DFT results

Within r2SCAN+rVV10, OsCl2F3 [P-1] is found to have a hole effective mass m_h* at 5° from [001] of 5.6 m0, a m_h at 15° to the (100) plane normal of 13 m0 and a hole mass 14° off the (010) normal of 33 m0.

orthorhombic CsDyMgTe3 [No. 63] was studied in r2SCAN+rVV10, where its hole eff. mass (a direction) equals 0.24 m0, its hole effective mass along c equals 1.4 m0 and its m*_h,b equals 2.7 m0.

triclinic C26H36NiO4P2 [No. 2] was studied in r2SCAN+rVV10, where its hole effective mass m_h* at 14° to the [1−1−1] axis equals 8.1 m0, its hole effective mass m_h* at 8° to the [1−11] axis equals 16 m0 and its hole effective mass m_h* at 16° to the [110] axis equals 48 m0.

Within r2SCAN+rVV10, trigonal LiSnAsF6 [No. 143] is found to have a m_h* (ab plane) of 8.8 m0 and a hole effective mass along c of 3.8 m0.